DFT results

SrPbAs (space group Cmcm) was studied in PBEsol, where its mean density of states in a window of roughly ±0.2 eV centred on E$_{F}$ equals 0.384 states/eV per atom.

orthorhombic Ca$_{3}$AsN (121) (4 Ca termination above Ca) was studied in r²SCAN, where its surface formation energy equals 0.93 J m-2.

Tl$_{3}$VBr$_{6}$ (space group P2$_{1}$/c, no. 14) was studied in r²SCAN+U+rVV10, where its E$_{hull}$ equals 21 meV atom⁻¹, its density equals 5.98 g/cm^3 and its formation energy per atom including spin-orbit coupling equals -0.925 eV atom⁻¹.

Mg$_{30}$CoVO$_{32}$ (space group P4/mmm, no. 123) was studied in r²SCAN+U, where its average Bader volume of Mg equals 4.5 Å3, its average Bader volume of Co equals 8.9 Å3, its average Bader volume of V equals 9.4 Å3 and its average Bader volume of O equals 13.9 Å3.

Within r²SCAN+rVV10, a trinickel phosphide (100)/InGaAs$_{2}$(100) [zincblende (110)] junction (remark: this method failed a lab check: work of separation) is found to have a work of separation W$_{sep}$ of 1.78 J m-2.

Within r²SCAN+SOC, the (010) surface of Sc3SbSe2 (space group C2/c) (17.6 Å film) is found to have an E$_{vac}$ − E$_{F}$ of 3.70 eV.

NiSnN$_{2}$ (space group I$\bar{4}$2d, no. 122) was studied in r²SCAN, where its lattice constant a equals 4.627 Å, its c lattice constant equals 9.539 Å, its density equals 6.680 g/cm^3, its average nearest-neighbor distance ⟨d$_{NN}$⟩ equals 1.987 Å and its mean interatomic distance between nickel and its 4 nearest neighbouring atoms equals 1.947 Å.

CoS$_{6}$F$_{2}$ (space group P$\bar{1}$, no. 2) was studied in r²SCAN+rVV10, where its bulk modulus equals 24 GPa.

Within r²SCAN+U, Fr3UCl6 (space group No. 14) is found to have an occupation n_6d per U atom of 1.7, an occupation n_5f per U atom of 3.2, a DOS-weighted average of E − E$_{VBM}$ over occupied U 5f states of -0.05 eV, an occupation n_3p per Cl atom of 5.6 and a DOS-weighted average of E − E$_{VBM}$ over occupied Cl 3p states of -3.96 eV.

Nb$_{2}$WO$_{7}$F (space group Cmmm, no. 65) was studied in HSE06, where its maximum absolute site-projected moment within W spheres equals 0.42 μB.

An oxygen vacancy defect in BaPd(PO$_{4}$)$_{2}$ (space group C2/m, no. 12) (lattice site 4i, frac. coords [0.32, 0, 0.88]) was studied in DD-RSH-CAM (remark: further charges may be stable), where its ε(2+/+) − E$_{v}$ equals 1.43 eV and its E$_{c}$ − ε(2+/+) equals 2.93 eV.

Within r²SCAN+rVV10, P42/mnm TiO2(100) on I-43m Ca4Al6O13(100) is found to have a work of separation W$_{sep}$ of 1.06 J m-2, a shortest interatomic distance across the interface of 1.73 Å and a dipole potential step across the interface of 1.28 eV.